compound	symmetry	method	result
Cd2Be4Se3Te3	No. 156	DFT (r2SCAN)	unit cell volume 284.1 Å³; number of atoms in the cell 12
Rb2ZrF6	No. 164	DFT (r2SCAN)	unit cell volume 154.4 Å³; number of atoms in the cell 9
Li2CoN	No. 191	DFT (r2SCAN)	unit cell volume (Z = 1) 43.36 Å³; volume per atom 10.84 Å³
Cs5Ni2B3O10	No. 3	r2SCAN+U	cell volume V 447.2 Å³; number of formula units Z 1
CuSiO3·H2O	R-3	optB86b-vdW	unit cell volume (hexagonal axes) 1447 Å³; number of atoms in the cell 144; volume per atom 10.05 Å³
Ca2ThBr6	No. 156	r2SCAN+rVV10	volume of the unit cell 282.9 Å³; number of formula units Z 1
HfCoGe	Pnma	DFT (r2SCAN)	volume of the conventional unit cell (12 atoms) 181.4 Å³; volume per atom 15.12 Å³
GaAsCl	No. 164	r2SCAN+rVV10	volume of the unit cell 155.9 Å³; number of atoms in the cell 6
Na2ZnSnSe4	No. 121	SevenNet-0 (machine-learned potential)	unit cell volume 402.4 Å³; number of formula units Z 2
Ta2V4O9	C2/c	r2SCAN+U	unit cell volume (Z = 4) 667.8 Å³
SiSSe	No. 24	MACE-MPA-0 (machine-learned potential)	unit cell volume 305.0 Å³; number of formula units Z 4; volume per atom 25.42 Å³
NaMgBN2	No. 119	DFT (r2SCAN)	unit cell volume (Z = 2) 147.4 Å³; volume per atom 14.74 Å³
Sr2CuZnO4	No. 123	DFT (r2SCAN)	cell volume V (Z = 1) 126.8 Å³
HfCuGeSi	No. 129	OFR2	unit cell volume 123.0 Å³; number of atoms in the cell 8; volume per atom 15.38 Å³
Cd3Zn3S2Se4	P3m1	hybrid DFT (HSE06)	conventional cell volume (12 atoms) 298.5 Å³
Er2CoAl4Ge2	No. 139	DFT (r2SCAN)	conventional cell volume 322.2 Å³; number of atoms in the cell 18; volume per atom 17.90 Å³
Ge2BiSbS5	No. 160	rev-vdW-DF2	unit cell volume (hexagonal axes, Z = 3) 631.4 Å³; volume per atom 23.39 Å³
CaMgPF	No. 129	SCAN+rVV10	unit cell volume (8 atoms) 141.1 Å³; volume per atom 17.64 Å³
Ag7BiF12	No. 148	DFT (r2SCAN)	unit cell volume (hexagonal axes) 927.6 Å³; number of atoms in the cell 60; volume per atom 15.46 Å³
CrB-type ScSi	Cmcm	PET-OMAD-S (machine-learned potential)	unit cell volume (Z = 4) 141.0 Å³
Mn9Be5Si13	No. 107	DFT (r2SCAN)	volume of the unit cell (54 atoms) 563.2 Å³; volume per atom 10.43 Å³
Ti3Mo3Sb2	R32	DFT (PBEsol)	unit cell volume (hexagonal axes) 391.1 Å³; number of atoms in the cell 24; volume per atom 16.29 Å³
ScAsS	No. 129	PET-OMat-S (machine-learned potential)	conventional cell volume 110.1 Å³; number of atoms in the cell 6
TaTiMo2	No. 10	MACE-MPA-0 (machine-learned potential)	volume of the unit cell 65.57 Å³; number of atoms in the cell 4